Q: What does BEEF-vdW give for C4H20Cl6Ir2O6 (#2) (uniaxial [100] strain of +3%)?
A: The calculated band gap is 2.15 eV.

Q: What does r²SCAN+rVV10 give for a film of LaOBr(001) [P4/nmm] on ZnCr2O4(100) [Fd-3m]?
A: The shortest nearest-neighbor distance across the interface is 2.42 Å and the interface dipole barrier is -0.106 eV.

Q: What does strained cells' levels (r²SCAN, without spin-orbit coupling) give for SiS2 (#14)?
A: The valence-band deformation potential is 0.8 eV.

Task: estimate the r²SCAN+rVV10 shifted to the HSE06 gap result for YTlGeS4 (#11).
Answer: refractive index in the long-wavelength limit 2.46, ε∞ 6.04, n at 589 nm 2.59, Δn(λ → ∞) 0.098, birefringence at a wavelength of 589 nm 0.108 and Abbe no. 14

Q: What does r2SCAN give for Bi6AuO12 (R-3)?
A: The principal EFG component Vzz at the Bi site is -14.2 ×10²¹ V/m², the EFG asymmetry parameter η at the Bi site is 0.85, the abs(CQ) for Bi is 145 MHz and the maximum bismuth nuclear quadrupole resonance (NQR) frequency is 22.7 MHz.

Task: estimate the r2SCAN result for SrCa3Cl8 (Pm-3m).
Answer: volume per atom 25.9 Å³/atom

Q: What does r2SCAN give for CuPt9Mo2 (#123)?
A: The closest Mo–Pt contact distance is 2.69 Å, the closest Pt–Cu contact distance is 2.76 Å and the nearest-neighbour Pt–Pt distance is 2.76 Å.

Task: estimate the r²SCAN+rVV10 result for Pnma SrRuO3(010) on F-43m GaP(100).
Answer: shortest nearest-neighbor distance across the interface 1.84 Å and interface dipole barrier 0.71 eV